Computed values

Calculations on PtAuTe₄ (space group P3̄m1, trigonal) with r2SCAN+rVV10 yield an ωp,min over all directions of 3.40 eV, a largest principal value of the plasma frequency tensor of 4.53 eV, an a-axis plasma frequency of 4.53 eV, a plasma frequency along the b axis of 4.53 eV, a plasma frequency ωp along c of 3.40 eV and a root-mean-square Fermi speed ⟨v_F²⟩^(1/2) of 5.90 10⁵ m/s.